GGA-PBEsol run on tetragonal Nb3Au2 (I4/mmm) (remark: without LO-TO splitting) finished: highest optical phonon frequency at Γ = 248 cm⁻¹
r²SCAN run on CaTe2O5 (P21/c) (remark: without LO-TO splitting) finished: highest optical phonon frequency at Γ = 796 cm⁻¹
HISS+SOC run on cubic CdRuPdIn (F-43m) (remark: without LO-TO splitting) finished: highest optical phonon frequency at Γ = 189 cm⁻¹
vdW-DF2 run on orthorhombic ordered Ga0.5Al0.5BP2 (Amm2), -3% biaxial strain in the (001) plane (remark: without LO-TO splitting) finished: highest optical phonon frequency at Γ = 656 cm⁻¹
GGA-PBEsol run on tetragonal SrIrFeB2 (I-4m2) (remark: without LO-TO splitting) finished: highest optical phonon frequency at Γ = 701 cm⁻¹
PET-OMat-S (machine-learned potential) run on tetragonal MnFeIr2Co2In2 (P-4m2) (remark: without LO-TO splitting) finished: highest optical phonon frequency at Γ = 231 cm⁻¹
GGA-PBEsol run on CaBi2ZrO6 (R3), at 6 GPa (remark: without LO-TO splitting) finished: highest optical phonon frequency at Γ = 660 cm⁻¹
PET-OMat-S (machine-learned potential) run on La6SbBi5 (C2/m) (remark: without LO-TO splitting) finished: highest optical phonon frequency at Γ = 130 cm⁻¹